1. Ba2CaAl2As4 (C2/m), La on Ba's site: DD-RSH-CAM transition level above valence band (+1/0) 0.89 eV, transition level below conduction band (+1/0) 0.01 eV
2. baghdadite (Ca3ZrSi2O9), calcium-site holmium, on the 4e position, fractional coordinates 0.12, 0.17, 0.09: r2SCAN with HSE06 band edges (remark: further charges may be stable; 4f levels left out) transition level above valence band (+1/0) 4.90 eV, transition level below conduction band (+1/0) 1.43 eV
3. Si2(CN2)N2 (Aea2, orthorhombic), carbon-site aluminum: DD-RSH-CAM transition level above valence band (+1/0) 2.42 eV, transition level below conduction band (+1/0) 5.05 eV, transition level above valence band (0/-1) 3.14 eV, transition level below conduction band (0/-1) 4.32 eV
4. Zn2Sn2As3P (C2, monoclinic), zinc vacancy: DD-RSH-CAM (remark: further charges may be stable) transition level above valence band (+2/-2) 0.37 eV, transition level below conduction band (+2/-2) 0.69 eV